DFT results

1. CuZn2AlTe4 (space group I-42m), wavelength: 248: HSE06 with independent particles α at 248 nm based on the HSE06 electronic structure 94.47 per μm, electronic dielectric constant ε∞ (HSE06, IPA) 7.25